| Crystal | Space group | Theory | Polycrystalline longitudinal sound velocity [km s⁻¹] | Polycrystalline transverse sound velocity [km s⁻¹] | Debye temperature θ_D calculated from elastic constants [K] |
|---|---|---|---|---|---|
| Al₂Si₂O₇ | #15 | r2SCAN, from the elastic constants | 9.09 | 5.26 | 784 |